Calculated properties

ordered Sn₀.₀₆₂₅Ge₀.₇₅Si₀.₁₈₇₅ (space group P3m1, trigonal), +3% biaxial strain in the (0001) plane by r²SCAN -> frequency of the lowest Γ-point optical mode (negative values denote imaginary frequencies) 33.77 cm-1
Ni₂TaP (space group Pnma, orthorhombic) by r²SCAN -> reflectivity for light of wavelength 450 nm 52 %, reflectivity for light of wavelength 550 nm 53 %, reflectivity for light of wavelength 633 nm 53 %, reflectivity for light of wavelength 650 nm 53 %
Be₄Ni₂Si (space group P6₃mc, hexagonal) by r²SCAN -> L* 80, CIE a* -2, CIELAB b* 5, C* value in CIELAB color space 5
Sc2MgCu2 (space group P4/mbm) by r²SCAN -> C11 112 GPa, C12 68.1 GPa, C13 62.3 GPa, C33 104 GPa, C44 17.3 GPa, C66 31.0 GPa
VTi₂O₄ (space group C2/c, monoclinic), temperature: 300 by Boltzmann equation in r²SCAN+U (remark: without scattering by spins) -> average lattice thermal conductivity at 300 K from the Boltzmann transport equation with r2SCAN+U 11.15 W/mK, κ_lat along the lowest-conductivity axis (T = 300 K, BTE, r²SCAN+U) 10.21 W/mK, ratio of maximum to minimum directional lattice thermal conductivity at 300 K from the Boltzmann transport equation with r2SCAN+U 1.15
GaIn₃P₃As (space group Cm, monoclinic), +2.4% biaxial strain in the (001) plane by PET-MAD-S 1.6 (machine-learned potential) -> frequency of the lowest Γ-point optical mode (negative values denote imaginary frequencies) 56.78 cm-1
Cr₈Ta₃Si₈ (space group Pnma, orthorhombic) by r²SCAN -> Ta 5d PDOS per atom integrated over occupied states 4.3, mean energy of the filled tantalum 5d states measured from the Fermi level -3.08 eV, Cr 3d PDOS per atom integrated over occupied states 5.2, mean energy of the filled chromium 3d states measured from the Fermi level -2.34 eV, Si 3p PDOS per atom integrated over occupied states 2.9, mean energy of the filled silicon 3p states measured from the Fermi level -4.21 eV
In3AlP4 (space group I-42m), -1.6% biaxial strain in the (100) plane by GGA-PBEsol (remark: doubtful) -> static dielectric constant 13
Mg₄Bi₂O₉ (space group P3̄c1, trigonal), Bi_Mg, site 4d at 1/3 2/3 0.02 by DD-RSH-CAM (remark: further charges may be stable) -> ε(3+/2+) − Ev 2.30 eV, Ec − ε(3+/2+) 1.70 eV, ε(2+/1+) − Ev 2.41 eV, Ec − ε(2+/1+) 1.59 eV, ε(1+/0) − Ev 3.96 eV, Ec − ε(1+/0) 0.04 eV
Rh2Pd3 (space group I4/mmm) by GGA-PBEsol -> formation energy per atom 0.1 eV atom⁻¹
CeGeOSe₂ (space group P2₁/m, monoclinic) by r²SCAN -> Vzz(Ge) -0.93 ×10²¹ V/m², EFG asymmetry (Ge) 0.08, size of the Ge NMR quadrupolar coupling CQ 4.39 MHz, highest nuclear quadrupole resonance frequency of germanium 0.732 MHz, Vzz(O) 0.75 ×10²¹ V/m², EFG asymmetry (O) 0.22
SnK₄As₂F₁₄ (space group P1̄, triclinic) by r²SCAN -> nearest-neighbour As–F distance 1.78 Å, nearest-neighbour Sn–F distance 1.97 Å, nearest-neighbour K–F distance 2.63 Å
Mg3TeSe2 (space group Cc) by r²SCAN+rVV10 -> rms displacement of Se along the a axis at 298 K 0.118 Å, RMS atomic displacement (Se, b axis, 298 K) 0.117 Å, √⟨u_c²⟩ of Se at 298 K 0.121 Å
Li4ZnWO6 (space group C2/m) by HSE -> mean atomic volume 9 Å³ per atom
RhCa₃Sr (space group P1̄, triclinic) by r²SCAN -> product of resistivity and electron mean free path along the least favourable axis 36.0 ×10⁻¹⁶ Ω m²
naldrettite (Pd₂Sb) by HSE06 + SOC -> intrinsic thermopower at 300 K with a scattering rate proportional to the density of states -6 μV/K, intrinsic thermopower at 600 K with a scattering rate proportional to the density of states -11 μV/K, intrinsic thermopower at 900 K with a scattering rate proportional to the density of states -15 μV/K
beta-Ga₂O₃, (Li_Ga–Ca_Ga) defect complex by HSE (remark: shallow levels aren't counted) -> min. stable charge state -3 e
Ir₂MgY₃ (space group P4/mmm, tetragonal) by r²SCAN -> DOS at the Fermi level (SOC included) 0.50 per eV per atom, cohesive energy including spin-orbit coupling 5.08 eV atom⁻¹
Cu2GeP2 (space group I-42d), on the lattice of Cu2SiP2 by GGA-PBEsol -> DOS within ~0.2 eV of EF 0.043 states/eV per atom
amorphous germanium-arsenic-selenium (31 at.% Ge, 19 at.% As and 50 at.% Se) by r²SCAN+rVV10 (remark: a learned potential made the glass) -> harmonic specific heat at 100 K 0.222 J/(g K), harmonic specific heat at 150 K 0.268 J/(g K), harmonic specific heat at 200 K 0.290 J/(g K), harmonic specific heat at 250 K 0.302 J/(g K), harmonic specific heat at 300 K 0.310 J/(g K), harmonic specific heat at 400 K 0.317 J/(g K)
CuSO4·3H2O (space group Cc) by r²SCAN+U+rVV10 -> mean combined spin moment of each Cu atom and the polarization it induces 1 μ_B
AuLaO₂ (space group Immm, orthorhombic), at 600 K by r²SCAN -> cutoff frequency for 50% of the phonon heat transport 42 cm-1, cutoff frequency for 90% of the phonon heat transport 151 cm-1
InNaOSe (space group Pmc2₁, orthorhombic) by r²SCAN -> convex hull distance ΔE_hull 74 meV per atom, cohesion energy 3.58 eV atom⁻¹, calculated density 4.19 g/cm³
NaLi2TaSe4 (space group P-42m) by r²SCAN+rVV10 -> Vzz(Na) -1.02 ×10²¹ V/m², EFG asymmetry (Na) 0.00, size of the Na NMR quadrupolar coupling CQ 2.57 MHz, highest nuclear quadrupole resonance frequency of sodium 1.28 MHz, Vzz(Li) -0.047 ×10²¹ V/m², EFG asymmetry (Li) 0.54
TeS2 (space group R-3m) by r²SCAN+rVV10 -> mean atomic volume 25 Å³ per atom
pyrite-type IrO₂, As_O, 1 in 16 by vdW-DF -> DOS within ~0.4 eV of EF 0.600 states/eV per atom
AuMnSb₂ (space group Pm, monoclinic) by r²SCAN -> C11 103 GPa, C12 72.8 GPa, C13 44.0 GPa, C22 97.8 GPa, C23 45.1 GPa, C33 130 GPa
NiMgF₄ (space group I4₁md, tetragonal) by r²SCAN+U shifted to the HSE06 gap -> real part of the refractive index at 589 nm with the electric field perpendicular to c 1.47, RI at 589 nm (along c) 1.49
Fe(110)/ZrO₂(111) (baddeleyite structure) by r²SCAN+rVV10 (remark: this method failed a lab check: a work of adhesion's change between two substrates) -> interfacial work of separation 1.71 J/m^2, Wad (capped at 2γ_metal) 1.71 J/m^2, θc 113 ° [measured: Fe on ZrO2: work of adhesion = 1.37 J/m² (liquid metal, in Ar + H2, sessile drop contact angle)]
ZnPb₄SeTe₄ (space group Cm, monoclinic) by PET-MAD-S 1.6 (machine-learned potential) -> mean atomic volume 34 Å³ per atom
Sc₂S₃ (space group P1̄, triclinic), electrons as charge carriers by r²SCAN + SOC -> S (900 K, doping 1e+18 cm⁻³) -738 μV/K, S (900 K, doping 1e+19 cm⁻³) -540 μV/K, S (900 K, doping 1e+20 cm⁻³) -342 μV/K, S (900 K, doping 1e+21 cm⁻³) -148 μV/K
In₄HgAs₄Se (space group R3m, rhombohedral), at 300 K by r²SCAN+rVV10 -> phonon thermal conductivity along the a axis 3.6 W/mK, κph ∥ b 3.6 W/mK, κL,c 1.3 W/mK